Computed values

According to r2SCAN+rVV10, ML MoSe$_{2}$ in contact with Pd(110) has an unrelaxed work of adhesion of 1.414 J m⁻², an interfacial separation d$_{int}$ of 2.235 Å, a WF of the contact of 4.820 eV and a change in vacuum level upon adsorption of the 2D material of -0.086 eV.
At the r2SCAN+rVV10 level, ML ZrSe$_{3}$ in contact with W(100) (remark: the sheet didn't stay whole) shows an unrelaxed work of adhesion of 4.645 J m⁻², an interfacial separation d$_{int}$ of 1.895 Å, a WF of the contact of 4.194 eV and a change in vacuum level upon adsorption of the 2D material of 1.081 eV.